DFT results

Task: estimate the hybrid DFT (HSE06) result for Nb3HfSi2Sn2 (P-6m2).
Answer: conventional cell volume 310.7 Å³ and number of formula units Z 2

Task: estimate the r2SCANh result for MoLa2O6 (I41/acd).
Answer: unit cell volume 1076 Å³, number of formula units Z 8 and volume per atom 14.95 Å³

Task: estimate the DFT (PBEsol) result for Mn3MgSeSTe2 (Pm) (remark: not the ground state).
Answer: volume of the conventional unit cell 214.6 Å³ and number of formula units Z 1

Task: estimate the vdW-DF2 result for Ca2TeF2 (P-3m1).
Answer: volume of the conventional unit cell 110.9 Å³ and number of atoms in the cell 5

Task: estimate the DFT (r2SCAN) result for HfSc2N (C2221).
Answer: unit cell volume 284.6 Å³ and number of atoms in the cell 16

Task: estimate the r2SCAN+rVV10 result for Li3Br3Cl2O4 (P2).
Answer: volume of the unit cell 257.8 Å³ and number of atoms in the cell 12

Q: What does DFT (r2SCAN) give for Al2Sc (I41/amd)?
A: The unit cell volume is 433.0 Å³ and the number of atoms in the cell is 24.

Task: estimate the DFT (PBEsol) result for Ga6NP3As2 (Pm).
Answer: volume of the unit cell (Z = 1) 230.5 Å³

Q: What does DFT (r2SCAN) give for BaSrSnO4 (Cmcm)?
A: The cell volume is 438.5 Å³ and the number of atoms in the cell is 28.

Task: estimate the hybrid DFT (HSE06) result for Pb2Hg3Cs2S8 (P-1).
Answer: volume of the unit cell 485.5 Å³, number of atoms in the cell 15 and volume per atom 32.37 Å³

Task: estimate the DFT-LDA result for In4PAsSb2 (Aem2).
Answer: cell volume 949.6 Å³ and number of formula units Z 4

Q: What does DFT (r2SCAN) give for FeEuOSe (P4/nmm)?
A: The unit cell volume (8 atoms) is 142.4 Å³.

Task: estimate the DFT (r2SCAN) result for In2KCAs (P4mm).
Answer: unit cell volume 131.5 Å³ and number of atoms in the cell 5

Task: estimate the PET-OMat-S (machine-learned potential) result for α-AlF3 (R-3c).
Answer: cell volume V (hexagonal axes, 24 atoms) 277.8 Å³

Q: What does rev-vdW-DF2 give for W2Nb2S7Se (P3m1)?
A: The conventional cell volume (12 atoms) is 226.9 Å³ and the volume per atom is 18.91 Å³.

Q: What does N12 give for Pd5Fe (P-62m)?
A: The conventional cell volume (Z = 1) is 86.45 Å³ and the volume per atom is 14.41 Å³.